Simulation summary

r2SCAN+rVV10 with HSE06 band edges run on Cs2S3(110)/Bi4O7(010) stack finished: ΔE_v (Cs2S3 relative to Bi4O7) = 1.08 eV, ΔE_c (Cs2S3 relative to Bi4O7) = 1.41 eV
r2SCAN+rVV10 with HSE06 band edges run on F-43m YNiBi(110) on F-43m AlSb(110) finished: ΔE_v (YNiBi relative to AlSb) = 1.09 eV, ΔE_c (YNiBi relative to AlSb) = -0.25 eV
r2SCAN+rVV10 with HSE06 band edges run on AlAs(110)/CaCd2P2(10-11) stack finished: ΔE_v (AlAs relative to CaCd2P2) = -0.502 eV, ΔE_c (AlAs relative to CaCd2P2) = -0.140 eV
r2SCAN+rVV10 with HSE06 band edges run on NbRuSb(110)/cubic GeTe(110) stack, coincidence cell 4 finished: ΔE_v (NbRuSb relative to GeTe) = -0.521 eV, ΔE_c (NbRuSb relative to GeTe) = 0.191 eV
r2SCAN+rVV10 with HSE06 band edges run on Pnnm PtO2(110) on P21/c TaON(11-1) finished: ΔE_v (PtO2 relative to TaON) = -0.0110 eV, ΔE_c (PtO2 relative to TaON) = -0.975 eV
r2SCAN+rVV10 with HSE06 band edges run on I-42d CuAlS2(110) on I4/mmm BaO2(001) finished: ΔE_v (CuAlS2 relative to BaO2) = 0.13 eV, ΔE_c (CuAlS2 relative to BaO2) = -0.59 eV
r2SCAN+rVV10 with HSE06 band edges run on NaF(100)/MgSiN2(010) stack, coincidence cell 2 finished: ΔE_v (NaF relative to MgSiN2) = -3.48 eV, ΔE_c (NaF relative to MgSiN2) = -0.232 eV
r2SCAN+rVV10 with HSE06 band edges run on La2Hf2O7(110)/InAs(110) stack finished: ΔE_v (La2Hf2O7 relative to InAs) = -2.37 eV, ΔE_c (La2Hf2O7 relative to InAs) = 3.24 eV
r2SCAN+rVV10 with HSE06 band edges run on F-43m TiNiSn(110) on Cmcm MgTi2O5(001) finished: ΔE_v (TiNiSn relative to MgTi2O5) = 3.56 eV, ΔE_c (TiNiSn relative to MgTi2O5) = -0.291 eV
r2SCAN+rVV10 run on AlGaAs2(001) [zincblende (100)]/ZnSe(100) stack, coincidence cell 2 (remark: not checked against measurements) finished: ΔE_v (AlGaAs2 relative to ZnSe) = 0.31 eV, ΔE_c (AlGaAs2 relative to ZnSe) = -0.09 eV
r2SCAN+rVV10 with HSE06 band edges run on SrCaGe(100)/MgO(100) stack finished: ΔE_v (SrCaGe relative to MgO) = 4.56 eV, ΔE_c (SrCaGe relative to MgO) = -1.28 eV
r2SCAN+rVV10 with HSE06 band edges run on Ge(110)/SiGe(110) stack (remark: not checked against measurements) finished: ΔE_v (Ge relative to SiGe) = 0.46 eV, ΔE_c (Ge relative to SiGe) = 0.12 eV